DFT results

BaGdCl5 in C2/c / r2SCAN+rVV10 / hole effective mass at 19° from the a axis 0.79 m₀ / effective hole mass along a direction tilted 19° from the normal to the a–b plane 1.8 m₀ / b-axis hole mass mh,b 4.1 m₀
C15H15NO3S in P-1 / r2SCAN+rVV10 / mh* (8° from b) 4.8 m₀ / hole effective mass at 14° from the a axis 29 m₀
La6BO6N3 in Cmcm / DFT-r2SCAN / m*h,a 1.1 m₀ / hole effective mass along the c axis 24 m₀
SrCoN3 in C2/m / DFT-r2SCAN / valence-band hole effective mass at an angle of 5° to c 0.47 m₀ / mh* (5° from a*) 5.2 m₀ / b-axis hole mass mh,b 7.4 m₀
DyFe3(BO3)4 in P3121 / r2SCAN+U / ab-plane hole mass 4.1 m₀ / hole effective mass along the c axis 5.8 m₀
KCoPO4·H2O in Pc / r2SCAN+U / valence-band hole effective mass at an angle of 15° to c 3.7 m₀ / mh* (15° from a*) 9.0 m₀
CaScNpO6 in P-31c / DFT-r2SCAN / ab-plane hole mass 3.9 m₀ / hole effective mass along the c axis 3.1 m₀
KCN4HO5 in Cc / DFT-r2SCAN / b-axis hole mass mh,b 5.4 m₀ / mh* (14° from a*) 11 m₀ / valence-band hole effective mass at an angle of 14° to c 45 m₀
Cs2Na2PuS4 in C2/m / r2SCAN+rVV10 / mh* (2° from a*) 4.8 m₀ / b-axis hole mass mh,b 9.2 m₀ / valence-band hole effective mass at an angle of 2° to c 22 m₀
Cs2TlTiOF5 in I4mm / DFT-r2SCAN / ab-plane hole mass 5.7 m₀ / hole effective mass along the c axis 0.38 m₀
CdZnAsI in R3m / r2SCAN+rVV10 / ab-plane hole mass 0.34 m₀ / hole effective mass along the c axis 28 m₀
K3TbY2S6 in C2/m / r2SCAN+rVV10 / b-axis hole mass mh,b 0.65 m₀ / m*h,a 0.66 m₀ / effective mass of holes along c* 3.7 m₀
Ce2GeAt2 in P-3m1 / r2SCAN+rVV10 / ab-plane hole mass 40 m₀
Na3AlTe3 in P21/c / r2SCAN+rVV10 / hole effective mass at 11° from [10−1] 0.97 m₀ / hole effective mass at 29° from [101] 1.6 m₀ / b-axis hole mass mh,b 3.4 m₀
NaCaBi in P-62m / r2SCAN+rVV10 / ab-plane hole mass 1.7 m₀ / hole effective mass along the c axis 0.16 m₀
TlSr3RhO6 in R-3c / DFT-r2SCAN / ab-plane hole mass 6.5 m₀ / hole effective mass along the c axis 1.4 m₀
Rb2NaGaO3 in C2/m / DFT-r2SCAN / effective hole mass along a direction tilted 14° from the normal to the a–b plane 7.3 m₀ / b-axis hole mass mh,b 11 m₀ / hole effective mass at 14° from the a axis 24 m₀
Na2GeO2(OH)2·5H2O in P2_1 / r2SCAN+rVV10 / hole effective mass at 7° from the a axis 9.1 m₀ / b-axis hole mass mh,b 22 m₀ / effective hole mass along a direction tilted 7° from the normal to the a–b plane 32 m₀
Sc2V4O9 in P2/c / r2SCAN+U / hole effective mass at 2° from [10−1] 10 m₀ / mh* (21° from a*) 16 m₀
Rb2Hf3OF12 in R-3m / DFT-r2SCAN / ab-plane hole mass 28 m₀
silicon ditelluride in P2_1/c / r2SCAN+rVV10 / hole effective mass at 3° from [10−1] 0.47 m₀ / b-axis hole mass mh,b 0.83 m₀ / hole effective mass at 3° from [101] 0.88 m₀
CuScOTe in P4/nmm / DFT-r2SCAN / ab-plane hole mass 0.34 m₀ / hole effective mass along the c axis 2.2 m₀
Li3Al3SiO8 in R-3m / DFT-r2SCAN / ab-plane hole mass 4.2 m₀ / hole effective mass along the c axis 1.1 m₀
CHCl3 in Pnma / r2SCAN+rVV10 / b-axis hole mass mh,b 2.5 m₀ / hole effective mass along the c axis 4.6 m₀ / m*h,a 13 m₀